With PBEsol+DMFT, we obtain for Al2 B2 Mn1 [P4/mbm, #127] an electronic specific-heat coefficient γ of 25.955 mJ/(mol K²).

With r²SCAN, we obtain for Pd3AgAu4 [C2/m] a hull distance of 31 meV/atom, a cohesive energy per atom of 3.70 eV per atom, an electronic density of states at the Fermi level N(E_F) of 0.33 per eV per atom, a bare Sommerfeld coefficient of 6.32 mJ/(mol K²), a ρ of 15.32 g/cc and a SOC-corrected formation energy of -0.097 eV per atom.

With r²SCAN, we obtain for Ag3 F4 [P6_3/m, #176] a heat capacity at 50 K and constant volume of 70.0 J/(mol K), a heat capacity at 100 K and constant volume of 119.0 J/(mol K), a heat capacity at 200 K and constant volume of 154.7 J/(mol K), a heat capacity at 298 K and constant volume of 164.5 J/(mol K), a heat capacity at 600 K and constant volume of 172.2 J/(mol K) and a heat capacity at 1000 K and constant volume of 173.6 J/(mol K).

Calculations on Ca3 Pd2 Si2 [Pbcm, #57] with r²SCAN yield a hull distance of 0.0 meV/atom, a cohesive energy per atom of 4.19 eV per atom, an electronic density of states at the Fermi level N(E_F) of 0.30 per eV per atom, a bare Sommerfeld coefficient of 5.04 mJ/(mol K²) and a ρ of 4.28 g/cc.

Calculations on Al1 Cu1 Li1 Lu1 [F-43m, #216] with r²SCAN yield a hull distance of 18 meV/atom, a cohesive energy per atom of 3.70 eV per atom, an electronic density of states at the Fermi level N(E_F) of 0.11 per eV per atom, a bare Sommerfeld coefficient of 1.04 mJ/(mol K²) and a ρ of 7.02 g/cc.

Calculations on Ba2 Ga4 Mg1 Zn3 [P-4m2, #115] with r²SCAN yield a hull distance of 51 meV/atom, a cohesive energy per atom of 2.52 eV per atom, an electronic density of states at the Fermi level N(E_F) of 0.43 per eV per atom, a bare Sommerfeld coefficient of 10.1 mJ/(mol K²) and a ρ of 5.63 g/cc.

With PBEsol+DMFT, we obtain for the iron (111) surface (Fe) [Fm-3m, #225] (7.9 Å film) an electronic specific-heat coefficient γ of 12.22 mJ/(mol K²).

Calculations on Br6 Pd1 Pt1 [R-3, #148] (on the lattice of NiPtBr6) with PBEsol+DMFT yield an electronic specific-heat coefficient γ of 23.848 mJ/(mol K²).

With PBEsol+DMFT, we obtain for Pd2 Sc3 Zn1 [P4/mmm, #123] an electronic specific-heat coefficient γ of 9.372 mJ/(mol K²).

Calculations on Ni12 Ta1 Ti3 [P4/mmm, #123] with r²SCAN yield a hull distance of 56 meV/atom, a cohesive energy per atom of 5.24 eV per atom, an electronic density of states at the Fermi level N(E_F) of 0.69 per eV per atom, a bare Sommerfeld coefficient of 25.9 mJ/(mol K²), a ρ of 9.22 g/cc and a SOC-corrected formation energy of -0.381 eV per atom.

Calculations on N5 Ti1 Zr4 [C2/m, #12] with PBEsol+DMFT yield an electronic specific-heat coefficient γ of 8.81 mJ/(mol K²).

With r²SCAN, we obtain for Au2 Ca1 Sc1 Si2 [P-6m2, #187] a hull distance of 11 meV/atom, a cohesive energy per atom of 4.48 eV per atom, an electronic density of states at the Fermi level N(E_F) of 0.45 per eV per atom, a bare Sommerfeld coefficient of 6.36 mJ/(mol K²), a ρ of 7.69 g/cc and a SOC-corrected formation energy of -0.792 eV per atom.

With r²SCAN, we obtain for Li2 Pu3 S6 U1 [C2/m, #12] a hull distance of 43 meV/atom, a cohesive energy per atom of 4.93 eV per atom, an electronic density of states at the Fermi level N(E_F) of 0.32 per eV per atom, a bare Sommerfeld coefficient of 8.9 mJ/(mol K²), a ρ of 7.36 g/cc and a SOC-corrected formation energy of -1.897 eV per atom.

With a learned potential, harmonic, on a structure that the potential relaxed and DFT didn't, we obtain for Al1 Cu1 N4 Si1 Zr1 [Pc, #7] an upper edge divided by lower edge of the lowest-frequency gap in the phonon spectrum computed with a machine-learning force field (1 without a gap) of 1.18, an E_ZP (ML potential) of 84.7 meV/atom and a harmonic lattice entropy at 298 K from ML force field phonons of 130.4 J/(mol K).

Calculations on NbZrTa2N4 [Pmm2] with PBEsol+DMFT yield an electronic specific-heat coefficient γ of 6.576 mJ/(mol K²).

Calculations on MgRhAuZn [F-43m] with r²SCAN yield a hull distance of 68 meV/atom, a cohesive energy per atom of 3.47 eV per atom, an electronic density of states at the Fermi level N(E_F) of 0.54 per eV per atom, a bare Sommerfeld coefficient of 5.12 mJ/(mol K²), a ρ of 10.84 g/cc and a SOC-corrected formation energy of -0.464 eV per atom.

With GGA-PBEsol, we obtain for C5 Si4 Sn1 [I-4, #82] a lowest optical-branch frequency at the BZ center (negative for an imaginary mode) of 224.1 1/cm, a direction-averaged optical dielectric constant of 7.791, a directionally averaged linear coefficient of thermal expansion (CTE) at 300 K of 2.681 10⁻⁶/K, an average Grüneisen parameter at 300 K of 0.751, a constant-pressure heat capacity (Cp) at 300 K of 147.1 J/(mol K) and an absolute entropy at 298.15 K of 106.7 J/(mol K).

Calculations on Ce5Cm3N8 [R-3m, #166] with r²SCAN yield a hull distance of 5 meV/atom, a cohesive energy per atom of 5.99 eV per atom, an electronic density of states at the Fermi level N(E_F) of 0.74 per eV per atom, a bare Sommerfeld coefficient of 2.10 ×10⁻⁴ k_B/K per atom, a ρ of 9.93 g/cc and a net magnetisation of 0.00 μB per formula unit.

Calculations on the Ni6 Ta7 (10-11) surface [R-3m, #166] (4.2 Å film) with PBEsol+DMFT yield an electronic specific-heat coefficient γ of 32.24 mJ/(mol K²).

With r²SCAN, we obtain for Ba8 Sr2 Zn1 [Immm, #71] a hull distance of 36 meV/atom, a cohesive energy per atom of 1.96 eV per atom, an electronic density of states at the Fermi level N(E_F) of 0.80 per eV per atom, a bare Sommerfeld coefficient of 20.7 mJ/(mol K²) and a ρ of 3.42 g/cc.

With PBEsol+DMFT, we obtain for HfZrV10 [C2/m] (+1.6% biaxial strain in the (001) plane) an electronic specific-heat coefficient γ of 72.04 mJ/(mol K²).

With r²SCAN, we obtain for BaAgSn [P63/mmc] a hull distance of 56 meV/atom, a cohesive energy per atom of 3.25 eV per atom, an electronic density of states at the Fermi level N(E_F) of 1.01 per eV per atom, a bare Sommerfeld coefficient of 7.14 mJ/(mol K²), a ρ of 6.12 g/cc and a SOC-corrected formation energy of -0.530 eV per atom.

Calculations on ZrTiSi2 [Amm2] with PBEsol+DMFT yield an electronic specific-heat coefficient γ of 3.216 mJ/(mol K²).

With r²SCAN, we obtain for Ag1 Mg1 Pd14 [Amm2, #38] a hull distance of 27 meV/atom, a cohesive energy per atom of 3.99 eV per atom, an electronic density of states at the Fermi level N(E_F) of 1.05 per eV per atom, a bare Sommerfeld coefficient of 39.5 mJ/(mol K²) and a ρ of 11.12 g/cc.

Calculations on C3 In3 Ti4 W2 [C2/c, #15] with r²SCAN yield a hull distance of 60 meV/atom, a cohesive energy per atom of 5.94 eV per atom, an electronic density of states at the Fermi level N(E_F) of 0.37 per eV per atom, a bare Sommerfeld coefficient of 10.6 mJ/(mol K²), a ρ of 8.88 g/cc and a SOC-corrected formation energy of -0.544 eV per atom.

With PBEsol+DMFT at 600 K, paramagnetic, we obtain for bilayer strontium ruthenate [Ccce, #68] a mass enhancement m*/m from DFT+DMFT of 2.79, a DMFT Sommerfeld coefficient per mole of formula units of 60.7 mJ/(mol K²), a largest single-axis instantaneous local moment from dynamical mean-field theory of 1.88 μ_B, a largest dynamically screened local magnetic moment along a single axis in the paramagnetic phase (DMFT) of 1.28 μ_B and a DMFT bandgap E_g in the PM phase of 0.0 eV. As measured, it has a Sommerfeld coefficient of 220 mJ/(mol K²) (zero magnetic field, low-temperature C/T).

Calculations on Bi1 Mg2 Pt1 [P4/mmm, #123] with r²SCAN yield a hull distance of 104 meV/atom, a cohesive energy per atom of 3.33 eV per atom, an electronic density of states at the Fermi level N(E_F) of 0.37 per eV per atom, a bare Sommerfeld coefficient of 3.48 mJ/(mol K²), a ρ of 8.94 g/cc and a SOC-corrected formation energy of -0.447 eV per atom.

Calculations on Mo1 Ta2 W1 [F-43m, #216] with r²SCAN yield a lowest optical-branch frequency at the BZ center (negative for an imaginary mode) of 160.2 1/cm, a directionally averaged linear coefficient of thermal expansion (CTE) at 300 K of 5.520 10⁻⁶/K, an average Grüneisen parameter at 300 K of 1.720, a constant-pressure heat capacity (Cp) at 300 K of 97.60 J/(mol K) and an absolute entropy at 298.15 K of 135.60 J/(mol K).

With PBEsol+DMFT, we obtain for Ir2 Ni1 Pt1 [Pmm2, #25] an electronic specific-heat coefficient γ of 12.288 mJ/(mol K²).

With r2SCAN+rVV10, we obtain for S3 Ta2 Te1 [Imm2, #44] a hull distance of 66 meV/atom, a cohesive energy per atom of 5.73 eV per atom, an electronic density of states at the Fermi level N(E_F) of 0.62 per eV per atom, a bare Sommerfeld coefficient of 8.76 mJ/(mol K²), a ρ of 7.49 g/cc and a SOC-corrected formation energy of -0.995 eV per atom.

With PBEsol+DMFT, we obtain for Ag3 Cu1 O12 V4 [Immm, #71] (-3% biaxial strain in the (001) plane) an electronic specific-heat coefficient γ of 43.18 mJ/(mol K²).

Calculations on Ca2Pt4Zn3In [P-4m2] with r²SCAN yield a hull distance of 52 meV/atom, a cohesive energy per atom of 4.13 eV per atom, an electronic density of states at the Fermi level N(E_F) of 0.33 per eV per atom, a bare Sommerfeld coefficient of 7.7 mJ/(mol K²), a ρ of 10.13 g/cc and a SOC-corrected formation energy of -0.731 eV per atom.